KZn₂Cd₂As₃ [R3̄m] by mBEEF -> volume of the unit cell (hexagonal axes) 589.1 Å³, number of formula units Z 3
C₁₆H₂₈N₂O₂Hg [C2] by r2SCAN+D3(BJ) -> unit cell volume (196 atoms) 1707 Å³
Cs₂PdC₂ [P3̄m1] by PET-OMAD-S (machine-learned potential) -> volume of the unit cell 141.1 Å³, number of formula units Z 1
K2MgPd2 [P4/nmm] by r²SCAN -> unit-cell volume (10 atoms) 349.7 Å³
MnRhAl2 [P4/mmm] by r²SCAN -> volume of the unit cell (Z = 1) 53.64 Å³
V₆Pd₃NiAg₂ [C2/m] by r2SCAN+rVV10 -> unit cell volume (Z = 2) 330.5 Å³, volume per atom 13.77 Å³
MgPt₂Ga₂ [Pmmn] by r²SCAN -> unit cell volume (10 atoms) 167.2 Å³
CaMnTc₂O₆ [Pmn2₁] by r2SCAN+U -> unit cell volume (Z = 2) 223.4 Å³
MgIn₃ [I4/mmm] by DFT-LDA -> unit cell volume (Z = 2) 188.5 Å³
PtAl₄Pb [P4/mmm] by r²SCAN -> volume of the unit cell 121.9 Å³, number of formula units Z 1
TaNbTiSi₆ [P2] by BEEF-vdW -> volume of the conventional unit cell (9 atoms) 129.9 Å³, volume per atom 14.43 Å³
V₁₆Si₁₆As₁₅Te [P4mm] by r²SCAN -> volume of the unit cell 691.7 Å³, number of atoms in the cell 48, volume per atom 14.41 Å³
LuPd3 [Pm-3m] by PET-OMATPES (a learned potential that was trained on r2SCAN), at its own relaxed structure and not DFT's -> volume of the conventional unit cell (Z = 1) 66.12 Å³
Ac2S2Te [P-3m1] by HSE -> conventional cell volume 166.2 Å³, number of formula units Z 1
Ni2Be11 [I-43m] by r²SCAN -> unit cell volume 433.7 Å³, number of formula units Z 4
NiIr₂Cu [I4̄m2] by r²SCAN -> volume of the unit cell 101.3 Å³, number of atoms in the cell 8
Mg2Cd3SeS4 [Cm] by GGA-PBEsol -> unit-cell volume 489.6 Å³, number of atoms in the cell 20
Ga₃Al₂N₄As [R3m] by GGA-PBE -> unit cell volume (hexagonal axes) 406.6 Å³, number of atoms in the cell 30, volume per atom 13.55 Å³
Zn₄SSe₂Te [Pm] by Stillinger-Weber (force field) -> unit cell volume 188.7 Å³, number of formula units Z 1
MoTiC2 [P-6m2] by GGA-PBEsol -> unit cell volume (Z = 1) 46.71 Å³
YGaN₂ [R3̄m] by PET-MAD-S 1.6 (machine-learned potential) -> cell volume V (hexagonal axes, 12 atoms) 143.1 Å³, volume per atom 11.92 Å³
Rh2ZnPtBi8 [I4/mmm] by HSE03 -> volume of the unit cell 621.0 Å³, number of formula units Z 2
diopside (calcium magnesium disilicate) by r²SCAN -> volume of the unit cell (Z = 4) 438.0 Å³, volume per atom 10.95 Å³
glaserite-type K₃YV₂O₈ by GGA-PBE -> unit cell volume (Z = 1) 238.3 Å³